Task: estimate the r2SCAN+rVV10 shifted to the HSE06 gap result for K$_3$CeBr$_7$ [Cm, No. 8].
Answer: theoretical absorption onset relative to the band gap 0.08 eV, E$_{onset}$ (direct absorption, α = 10/μm) 1.91 eV, direct-transition absorption coefficient α(589 nm) 5.0 per μm and ideal solar conversion efficiency of a 0.5 micron thick PV cell without phonon-assisted absorption 28.9 %